Computed values

crystal & symmetry & method & α$_V$/3 (r2SCAN+U, full QHA, 300 K) [ppm/K] & fraction of the positive contribution to thermal expansion canceled by modes with negative Grüneisen parameters at 300 K (r2SCAN+U) [%] \\
\hline
Cr$_4$SiS$_8$ & F-43m, cubic & r2SCAN+U & 9.4 & 0.00 \\